Computed values

Crystal & Symmetry & Theory & Signed zero-point shift of the gap at a fixed lattice [meV] & Shift of the gap at 300 K at a fixed lattice [meV] \\
\hline
Y$_2$CBr$_2$ & P$\bar{3}$m1 & PBEsol's harmonic phonons & -121 & -148 \\